With DFT-r2SCAN, we obtain for TaBi<sub>2</sub>AgO<sub>6</sub> [P2<sub>1</sub>/c, No. 14] a minimum tantalum–oxygen bond distance d<sub>min</sub> of 1.95 Å, a minimum bismuth–oxygen bond distance d<sub>min</sub> of 2.08 Å and a minimum silver–oxygen bond distance d<sub>min</sub> of 2.21 Å.

Calculations on InAuTiMg [P4mm, No. 99] with DFT-r2SCAN yield a minimum titanium–gold bond distance d<sub>min</sub> of 2.79 Å, a minimum magnesium–gold bond distance d<sub>min</sub> of 2.81 Å and a minimum titanium–indium bond distance d<sub>min</sub> of 3.03 Å.

With DFT-r2SCAN, we obtain for RbKNpF6 [P-31c] a minimum neptunium–fluorine bond distance d<sub>min</sub> of 2.17 Å, a minimum potassium–fluorine bond distance d<sub>min</sub> of 2.66 Å and a minimum rubidium–fluorine bond distance d<sub>min</sub> of 2.84 Å.

Calculations on Mg2Pd5In [Pbam] with DFT-r2SCAN yield a minimum magnesium–palladium bond distance d<sub>min</sub> of 2.68 Å and a minimum palladium–indium bond distance d<sub>min</sub> of 2.69 Å.